Simulation summary

Within r²SCAN, La2CuNiO6 (C2/m) is found to have a magnetic moment of 1.0 μB/formula unit. Hg3SO4 (C2) was studied in r2SCAN+rVV10, where its total spin moment equals 0.00 μB/formula unit. VTcBr6 (P-31m) was studied in r2SCAN+U+rVV10, where its total spin moment equals 6.0 μB/formula unit. CuHf (P4/nmm) was studied in r²SCAN, where its total magnetic moment equals 0.00 μB per formula unit. Within r²SCAN, Cu2SiO3 (I4/mmm) is found to have a magnetic moment of 0.00 μB/formula unit. Within r2SCAN+U, Co2BeO4 (Fd-3m) is found to have a magnetic moment of 0.00 μB/formula unit. Within r2SCAN+U, WVO4 (Pbcn) is found to have a magnetic moment of 3.0 μB per formula unit. Within HSE06, Ho6WO12 (R-3) (remark: 4f moments left out) is found to have a magnetic moment per formula unit of 0.00 μB.